Formula, Symmetry, Method, Remark, Net moment [μB/formula unit]
P2NH3S2, No. 1, PBE+D3, -, 0.00
TiTaVCo3Ge2Bi, Cm, r²SCAN, -, 0.00
BiVN2F2, No. 65, LDA, another spin order may be lower, 0.94
Fr2MnI4, No. 11, r2SCAN+U+rVV10, -, 0.00